When TaVWRu in P4mm is calculated with rev-vdW-DF2, the unit cell volume is 60.48 Å³ and the number of formula units Z is 1.
We ran PET-OMat-S (machine-learned potential) on β-Cr2N in P-31m and found that its unit cell volume is 86.51 Å³, its number of formula units Z is 3 and its volume per atom is 9.612 Å³.